Rh3PtGe4 in Pm by DFT-r2SCAN → E above hull 0.0 meV atom⁻¹, atomisation energy per atom 5.26 eV/atom, total DOS at the Fermi energy 0.27 per eV per atom, bare linear specific-heat coefficient γ_b 5.20 mJ/(mol K²), crystallographic density D_x 10.69 g cm⁻³, heat of formation with spin-orbit effects included -0.563 eV/atom